formula  symmetry  system  theory  remark  result
Zr6PtSb2  P-62m  -  DFT-r2SCAN  -  electronic DOS in a window of about ±0.2 eV centered on the Fermi energy 0.625 states/eV per atom
Zr3SiSe  Cmcm  +2.4% biaxial strain in the (001) plane  HISS  -  electronic DOS in a window of about ±0.2 eV centered on the Fermi energy 0.300 states/eV per atom; strain-induced change in total energy 12.65 meV per atom; average in-plane stress (tensile positive) 3.891 GPa
Pd2In3  P-3m1  +2.4% uniaxial strain along [0001], other dimensions held  optB88-vdW  -  electronic DOS in a window of about ±0.2 eV centered on the Fermi energy 0.335 states/eV per atom; uniaxial stress (tension positive) 3.066 GPa
A15 Mo3Ge  Pm-3n  at 1.5 GPa  DFT (LDA)  -  electronic DOS in a window of about ±0.2 eV centered on the Fermi energy 0.511 states/eV per atom
ZrCuIn2  P4/mmm  on the lattice of ZrAgIn2  TM  -  electronic DOS in a window of about ±0.2 eV centered on the Fermi energy 0.389 states/eV per atom; average band velocity magnitude at EF 5.628 10⁵ m/s
L12 TiPd3  -  +1.5% biaxial strain in the (111) plane  DFT-r2SCAN  doubtful: the average over energy may be far from the value at the Fermi level itself, and can even change the other way  electronic DOS in a window of about ±0.2 eV centered on the Fermi energy 0.544 states/eV per atom
ZrTiPd2Cu2Al2  P-4m2  +2.25% uniaxial strain along [001], other dimensions held  TPSS  -  electronic DOS in a window of about ±0.2 eV centered on the Fermi energy 0.470 states/eV per atom
Sr2CuO3  Immm  +2% uniaxial strain along [001]  rev-vdW-DF2  -  electronic DOS in a window of about ±0.2 eV centered on the Fermi energy 0.129 states/eV per atom; strain-induced change in total energy 2.882 meV per atom; uniaxial stress (tension positive) 3.247 GPa
GaAlAsN  P3m1  -  DFT-HSE06  -  electronic DOS in a window of about ±0.2 eV centered on the Fermi energy 0.083 states/eV per atom
FeCo3B4  Pmm2  -  DFT-PBEsol  -  electronic DOS in a window of about ±0.2 eV centered on the Fermi energy 0.449 states/eV per atom; degree of spin polarisation around EF -4.06 %; maximum local spin moment 0.754 μB; magnetocrystalline anisotropy per atom (positive favours an easy axis over an easy plane) 0.002 meV per atom; K_MCA (> 0 for an easy axis) 0.037 MJ/m³; orbital magnetic moment of the most magnetic element 0.017 μB
SrCaPt2Ga  Imm2  -1.5% biaxial strain in the (010) plane  TM  -  electronic DOS in a window of about ±0.2 eV centered on the Fermi energy 0.398 states/eV per atom
Pt3FePdNi3  P4mm  -  DFT-PBEsol  -  electronic DOS in a window of about ±0.2 eV centered on the Fermi energy 1.274 states/eV per atom; degree of spin polarisation around EF -45.11 %; maximum local spin moment 2.913 μB